First-principles data

With r2SCAN, we obtain for hexagonal BaYZn3GaO7 (11-20) in P6_3mc, hexagonal (outermost layer a half-occupied layer of Zn2O4, subsurface BaYZnGaO3, from the bulk band edges) a surface ionization energy of 6.16 eV. With HSE06, we obtain for orthorhombic AuV2S4 (010) in Imm2, orthorhombic (outermost layer Au, subsurface 2 S, from the bulk band edges) a surface ionization energy of 4.95 eV. Calculations on triclinic Ge5Si11 (031) in P1, triclinic (outermost layer Ge5Si11, subsurface Ge5Si11, from the bulk band edges) with HSE06 yield a surface ionization energy of 5.13 eV. With r2SCAN, we obtain for monoclinic CaTm2Te4 (111) in P2/m, monoclinic (remark: 4f levels left out) a surface ionization energy of 5.23 eV.